Computed values

According to r2SCAN, TmBiO3 (#161) (remark: 4f moments left out) has a net magnetic moment of 0.00 μB/formula unit.
According to HSE06, Ni4Ag (#166) (remark: another spin order may be lower) has a total spin moment of 3.49 μB per formula unit.
At the r2SCAN level, Ta4Ga2C (#12) shows a net moment of 0.00 μB/formula unit.
At the r2SCAN level, Ba2Ca2Sb2O (#139) shows a magnetic moment of 0.00 μB per formula unit.
At the r2SCAN+U level, Li3Co3FeO8 (#12) shows a total magnetic moment of 0.00 μB/formula unit.
According to r2SCAN+rVV10, NaAgGeS3 (#9) has a magnetic moment of 0.00 μB per formula unit.
According to r2SCAN, MgVCl6 (#148) (remark: another spin order may be lower) has a total magnetic moment per formula unit of 1.00 μB.
At the PBE level, SrHfN2 (#129) shows a net magnetisation of 0.00 μB per formula unit.
According to r2SCAN, CuSiF6 (#2) has a magnetic moment per formula unit of 1.00 μB.
According to r2SCAN+U+rVV10, Na2MoCl6 (R-3) has a magnetic moment per formula unit of 2.00 μB.
At the r2SCAN level, Th3CuSb6 (#129) shows a magnetic moment per formula unit of 0.00 μB.
At the PBE level, ZrTa2B4 (#71) shows a net magnetic moment of 0.00 μB/formula unit.
At the r2SCAN+rVV10 level, LiCoGa2 (Fm-3m) (remark: the magnetic order is undecided) shows a magnetic moment of 0.00 μB per formula unit.
According to r2SCAN+rVV10, Cs2AgCrTe4 (Fddd) has a total magnetic moment per formula unit of 0.00 μB.
According to HSE06, SiBr2Cl (#12) has a magnetic moment of 0.00 μB/formula unit.
At the r2SCAN+U+rVV10 level, HgMnWBr7 (#5) shows a total magnetic moment of 5.0 μB per formula unit.
At the r2SCAN+rVV10 level, Ba6PdN (C2/m) shows a magnetic moment of 0.57 μB per formula unit.
At the r2SCAN+rVV10 level, CaFePC (#129) (remark: another spin order may be lower) shows a magnetic moment of 1.26 μB/formula unit.
At the PBEsol+SOC level, U2Fe3Al (#194) (remark: doubtful; another spin order may be lower) shows a magnetic moment of 1.51 μB per formula unit.
According to r2SCAN+rVV10, AgBiP2S6 (#146) has a net magnetic moment of 0.00 μB/formula unit.
According to SCAN, Hg2BeTe3 (#36) has a total spin moment of 0.00 μB/formula unit.
At the LDA level, Eu2ZnAl3 (#166) (remark: another spin order may be lower) shows a magnetic moment of 13.9 μB/formula unit.
According to r2SCAN, Sc3GaO (#194) has a total spin moment of 1.29 μB/formula unit.
At the r2SCAN level, K2NaAlH5 (#12) shows a total magnetic moment per formula unit of 0.00 μ_B.